Calculated properties

| Crystal | Space group | Functional | Unit cell volume (16 atoms) [Å³] | Volume per atom [Å³] |
|---|---|---|---|---|
| MgCoGa2 | #62 | r²SCAN | 241.0 | 15.06 |